Calculated properties

crystal; space group; case; method; remark; result
YSc4Ga5 intermetallic; P4/mmm, #123; -; r2SCAN meta-GGA; -; "average Bader charge of Y 1.38 e; average Bader charge of Sc 1.37 e; average Bader charge of Ga -1.38 e"
V2MnFe5; P4/mmm; -; r2SCAN meta-GGA; -; "density ρ 7.41 g cm⁻³; energy relative to competing phases 60 meV/atom; energy of cohesion 4.54 eV atom⁻¹; N(EF) 0.48 per eV per atom"
TiNb5 intermetallic; C2/m, #12; -; r2SCAN meta-GGA; -; "average Bader charge of Ti 0.95 e; average Bader charge of Nb -0.19 e"
Au3BiS4 (gold bismuth sulfide); I-42m, #121; -; DFT (PBEsol); -; "mean density of states in a window of roughly ±0.2 eV centred on EF 0.608 states/eV per atom; G_VRH 9.12 GPa; E_VRH 26.32 GPa; C11 83.98 GPa; C12 76.04 GPa; C13 73.27 GPa"
Nb2In intermetallic; I4/mmm, #139; -; DFT (PBEsol); without LO-TO splitting; top zone-centre optical mode 199 cm⁻¹
CuAu-ordered GaAlN2; P-4m2; N vacancy; r2SCAN with HSE06 band edges; -; photoluminescence linewidth at 300 K for recombination of a valence-band hole with the defect in charge state 0 0.54 eV
Y0.75Sb1.25S3; Pnma, #62; configurationally random alloy; HSE06 hybrid DFT; -; theoretical band gap 2.23 eV
PdPtS2; Pmna; -; r2SCAN meta-GGA; -; "electron effective mass for density of states calculations 0.90 m₀; conduction-band effective DOS at 300 K 2.1e+19 per cm³; gap to the next-higher conduction band 1.74 eV; hole eff. mass 0.99 m₀; valence-band density-of-states effective mass 1.4 m₀; effective DOS Nv (T = 300 K) 4.1e+19 per cm³"
MnFeB (manganese iron boride); Pnma, #62; -; r2SCAN meta-GGA; -; E_f -0.27 eV atom⁻¹
BaAgI3; C2/m; neutral I vacancy (next to 2 Ag), 30-atom cell; HSE06 hybrid DFT; doubtful; total magnetization of the cell 1 Bohr magnetons
At6 Cs2 K1 Th1; P4/mmm, #123; -; HSE06 hybrid DFT; -; maximum absolute local magnetic moment on Th (atomic-sphere integration) 0.44 Bohr magnetons
CaIn3 intermetallic; Pm-3m, #221; -; r2SCAN meta-GGA; -; "mean density of states in a window of roughly ±0.2 eV centred on EF 0.416 states/eV per atom; average Fermi velocity 10.14 10⁵ m/s; Drude plasma energy ħω_p averaged over directions 7.386 eV; product of resistivity and electron mean free path, averaged over directions 10.32 10⁻¹⁶ Ω m²"
Sr6Ni5O15; R32; -; r2SCAN+U; -; "F_vib(50 K) 63 meV/atom; F_vib(100 K) 61 meV/atom; F_vib(200 K) 51 meV/atom; F_vib(298 K) 33 meV/atom; F_vib(600 K) -58 meV/atom; F_vib(1000 K) -235 meV/atom"
PbZrO4 (lead zirconium oxide); I41md, #109; holes; HSE06 + SOC; -; "maximum power factor per unit relaxation time (PF/τ) at 300 K 5.3 ×10¹⁰ W/(m K² s); maximum power factor per unit relaxation time (PF/τ) at 600 K 16 ×10¹⁰ W/(m K² s); maximum power factor per unit relaxation time (PF/τ) at 900 K 32 ×10¹⁰ W/(m K² s)"
TmPtSb; F-43m; Sb vacancy; r2SCAN with HSE06 band edges; -; "zero-phonon energy for hole capture at a centre of charge -1 0.35 eV; relaxation energy for hole capture in charge state -1 0.06 eV; emission maximum assuming radiative hole capture by a center of charge -1 0.30 eV; photoluminescence linewidth at 300 K for recombination of a valence-band hole with the defect in charge state -1 0.13 eV"
Ca3AlP3 (calcium aluminum phosphide); Pnma, #62; -; r2SCAN + SOC; -; r2SCAN-calculated gap including spin-orbit effects 1.20 eV